Simulation summary

According to PBEsol, Sn3TiO8 [Immm] has a conventional cell volume (24 atoms) of 282.3 Å³.
According to PBEsol, Zn3Zr4Ti [P4/mmm] has a conventional cell volume (Z = 1) of 146.6 Å³.
According to PBE+U, CrVO4-type VFeO4 has a conventional cell volume (24 atoms) of 298.8 Å³.
At the PBE level, Sn5Nb2Fe2V2 [Ibam] shows a conventional cell volume (44 atoms) of 795.1 Å³.
According to r2SCAN, ThCu2Sb2 [P-3m1] has a conventional cell volume of 117.8 Å³, a number of atoms in the cell of 5 and a volume per atom of 23.56 Å³.
According to RPBE, cubic RuSe2 has a conventional cell volume (Z = 4) of 220.1 Å³ and a volume per atom of 18.34 Å³.
At the PBE level, CdIn2S4 [Fd-3m] shows a conventional cell volume of 1339 Å³, a number of atoms in the cell of 56 and a volume per atom of 23.91 Å³.
At the r2SCAN level, MgTe [P42/mnm] shows a conventional cell volume of 281.9 Å³ and a number of atoms in the cell of 8.
According to vdW-DF2, PtPd5V2 [I4/mmm] (remark: not the ground state) has a conventional cell volume of 259.2 Å³ and a number of formula units Z of 2.
According to PBEsol, ZnCuAs [P63mc] has a conventional cell volume (Z = 2) of 105.3 Å³.
At the LDA level, Li2BaP2 [Fmmm] shows a conventional cell volume of 373.1 Å³ and a number of atoms in the cell of 20.
According to MACE-MPA-0 (machine-learned potential), HgRuSr2O6 [C2/m] has a conventional cell volume (20 atoms) of 291.0 Å³.
At the r2SCAN+rVV10 level, HgBe3Se4 [I-42m] shows a conventional cell volume (Z = 2) of 313.6 Å³.
According to SevenNet-l3i5 (machine-learned potential), Eu2Co3RuSi4 [C222] has a conventional cell volume (20 atoms) of 320.8 Å³.
According to PBEsol, In2RuMg [Cmcm] has a conventional cell volume (16 atoms) of 308.1 Å³.
According to r2SCAN+rVV10, InRbBr3 [P-3] has a conventional cell volume (Z = 4) of 709.4 Å³ and a volume per atom of 35.47 Å³.
At the r2SCAN+rVV10 level, ZrIBr2 [Pmmn] shows a conventional cell volume of 539.8 Å³ and a number of formula units Z of 4.
At the r2SCAN level, RhTa [P4/mmm] shows a conventional cell volume (Z = 1) of 31.22 Å³ and a volume per atom of 15.61 Å³.
At the SevenNet-0+D3(BJ) (machine-learned potential) level, AlGa2As2Sb [Imm2] shows a conventional cell volume (Z = 2) of 295.9 Å³.
According to r2SCAN+rVV10, Ni4CuSe5 [R3m] has a conventional cell volume (hexagonal axes) of 497.1 Å³ and a number of formula units Z of 3.
According to r2SCAN, InAg2SbSe4 [Fmmm] has a conventional cell volume of 737.8 Å³ and a number of atoms in the cell of 32.
According to MACE-MPA-0 (machine-learned potential), AcLa7 [Fm-3m] has a conventional cell volume of 1213 Å³ and a number of formula units Z of 4.
According to AM05, ferroelectric NaNO2 has a conventional cell volume (8 atoms) of 109.8 Å³.
At the PET-OMAD-S (machine-learned potential) level, Sn3C5 [P-43m] shows a conventional cell volume of 102.1 Å³, a number of atoms in the cell of 8 and a volume per atom of 12.76 Å³.